Calculated properties

AgCdF6 (P-1) was studied in r2SCAN, where its energy above the convex hull equals 29 meV atom⁻¹, its cohesive energy equals 2.67 eV per atom and its mass density equals 4.93 g/cc.